Ti4CuInC2 (P-6m2)
functional: PET-OMAD-S (machine-learned potential)
heat of formation: -0.62 eV per atom

HfTa2TiO8 (P2/m)
functional: DFT (LDA)
remark: doubtful: it includes the strain energy of another functional's geometry
heat of formation: -3.37 eV per atom

Ca5YS6 (C2/m)
functional: DFT (r2SCAN)
heat of formation: -2.42 eV per atom

Tl3InSe2 (C2/m)
functional: r2SCAN+rVV10
heat of formation: -0.39 eV per atom